{"compound": "Te4 V1 Zr1", "space_group": "I4/mmm", "method": "r2SCAN+rVV10", "volume of the conventional unit cell (24 atoms) [Å³]": 636.5}
{"compound": "Ir1 Pd5", "space_group": "C2/m", "method": "PBEsol", "volume of the conventional unit cell (12 atoms) [Å³]": 173.5}
{"compound": "Hf1 N3 Ti2", "space_group": "C2/m", "method": "r2SCAN", "cell volume (Z = 4) [Å³]": 247.2}
{"compound": "Au1 Cd1 Cu1 Si1 Te4", "space_group": "I-4", "method": "SCAN+rVV10", "unit cell volume (16 atoms) [Å³]": 453.2, "volume per atom [Å³]": 28.32}
{"compound": "Co6 Fe6 Si5 Te3", "space_group": "P-6", "method": "r2SCAN", "volume of the conventional unit cell [Å³]": 292.6, "number of formula units Z": 1}
{"compound": "Al1 Fe1 Mn2", "space_group": "Fm-3m", "method": "PBEsol", "remark": "not the ground state", "conventional cell volume [Å³]": 193.9, "number of formula units Z": 4, "volume per atom [Å³]": 12.12}
{"compound": "Ge1 Ho1 Rh1", "space_group": "Pnma", "method": "r2SCAN", "volume of the unit cell [Å³]": 220.4, "number of formula units Z": 4}
{"compound": "Hf1 N2 Ti2", "space_group": "Immm", "method": "HISS+SOC", "unit cell volume (Z = 2) [Å³]": 120.8}